## As3 Ba2 Si1 (space group No. 64)
r2SCAN+rVV10 results
ΔE_hull: 50 meV/atom
cohesive energy of the solid: 4.03 eV per atom
density of states at the Fermi energy: 0.34 per eV per atom
bare electronic specific heat coefficient γ: 4.86 mJ/(mol K²)
crystallographic density Dx: 4.94 g/cc

## Au1 Rh1 Ti1 Zn1 (space group No. 99)
r2SCAN results
ΔE_hull: 85 meV/atom
cohesive energy of the solid: 4.30 eV per atom
density of states at the Fermi energy: 0.59 per eV per atom
bare electronic specific heat coefficient γ: 5.52 mJ/(mol K²)
crystallographic density Dx: 11.31 g/cc
DFT+SOC formation energy: -0.550 eV per atom